First-principles data

- ScNbAs [P4/nmm]: r²SCAN energy above hull (E_hull) 88 meV/atom, energy of cohesion 5.42 eV per atom, density of states at the Fermi energy 0.47 per eV per atom, band value of the electronic specific heat coefficient 3.36 mJ/(mol K²), calculated density 6.38 g/cm3
- Mo11Cr5 [Pm]: r²SCAN energy above hull (E_hull) 119 meV/atom, energy of cohesion 4.84 eV per atom, density of states at the Fermi energy 0.35 per eV per atom, band value of the electronic specific heat coefficient 13.3 mJ/(mol K²), calculated density 9.23 g/cm3
- Ba3Mg3Sn8 [Immm]: r²SCAN energy above hull (E_hull) 115 meV/atom, energy of cohesion 3.09 eV per atom, density of states at the Fermi energy 0.36 per eV per atom, band value of the electronic specific heat coefficient 11.9 mJ/(mol K²), calculated density 5.29 g/cm3, formation energy with SOC -0.421 eV per atom
- Zr3BiN [Cmcm]: r²SCAN energy above hull (E_hull) 18 meV/atom, energy of cohesion 5.84 eV per atom, density of states at the Fermi energy 0.54 per eV per atom, band value of the electronic specific heat coefficient 6.35 mJ/(mol K²), calculated density 8.69 g/cm3, formation energy with SOC -0.999 eV per atom
- Y2Ir2Cu [C2/c]: r²SCAN energy above hull (E_hull) 34 meV/atom, energy of cohesion 5.96 eV per atom, density of states at the Fermi energy 0.46 per eV per atom, band value of the electronic specific heat coefficient 5.40 mJ/(mol K²), calculated density 10.63 g/cm3, formation energy with SOC -0.670 eV per atom
- Mn3Pd5 [P4/mmm]: r²SCAN energy above hull (E_hull) 20 meV/atom, energy of cohesion 4.23 eV per atom, density of states at the Fermi energy 0.25 per eV per atom, band value of the electronic specific heat coefficient 4.80 mJ/(mol K²), calculated density 9.80 g/cm3
- BaY(BO3)2 [C2/c]: r²SCAN energy above hull (E_hull) 103 meV/atom, energy of cohesion 6.50 eV per atom, density of states at the Fermi energy 0.25 per eV per atom, band value of the electronic specific heat coefficient 5.8 mJ/(mol K²), calculated density 4.27 g/cm3
- SrCaAgAu [F-43m]: r²SCAN energy above hull (E_hull) 74 meV/atom, energy of cohesion 3.05 eV per atom, density of states at the Fermi energy 0.69 per eV per atom, band value of the electronic specific heat coefficient 6.56 mJ/(mol K²), calculated density 6.83 g/cm3, formation energy with SOC -0.507 eV per atom
- CsNp2Se6 [C2/m]: r2SCAN+rVV10 energy above hull (E_hull) 16 meV/atom, energy of cohesion 4.38 eV per atom, density of states at the Fermi energy 0.35 per eV per atom, band value of the electronic specific heat coefficient 7.47 mJ/(mol K²), calculated density 6.45 g/cm3, formation energy with SOC -1.370 eV per atom
- CsKHg2SbAs [P3m1]: r2SCAN+rVV10 energy above hull (E_hull) 22 meV/atom, energy of cohesion 1.95 eV per atom, density of states at the Fermi energy 0.07 per eV per atom, band value of the electronic specific heat coefficient 1.02 mJ/(mol K²), calculated density 6.27 g/cm3, formation energy with SOC -0.467 eV per atom
- Ta5W [P4/mmm]: r²SCAN energy above hull (E_hull) 14 meV/atom, energy of cohesion 7.99 eV per atom, density of states at the Fermi energy 1.02 per eV per atom, band value of the electronic specific heat coefficient 14.46 mJ/(mol K²), calculated density 17.08 g/cm3, formation energy with SOC -0.031 eV per atom
- La2NiSb4 [P-4m2]: r2SCAN+rVV10 energy above hull (E_hull) 11 meV/atom, energy of cohesion 4.46 eV per atom, density of states at the Fermi energy 0.50 per eV per atom, band value of the electronic specific heat coefficient 8.19 mJ/(mol K²), calculated density 7.15 g/cm3, formation energy with SOC -0.953 eV per atom